Computed values

| Crystal | Space group | Method | Width of the hyperbolic region [eV] | Absorptive part ε$_{2}$ of the interband dielectric function averaged from 800 to 2500 nm |
|---|---|---|---|---|
| GaAg$_{5}$Ca$_{6}$ | Cmmm | r²SCAN | 0.00 | 26 |
| Cu$_{2}$PtHf$_{3}$ | P-3m1 | r²SCAN | 0.00 | 43 |
| Ga$_{2}$CuNi$_{9}$ | P4/mmm | r²SCAN | 0.00 | 59 |
| IrSc$_{2}$Si | Amm2 | r²SCAN | 0.00 | 40 |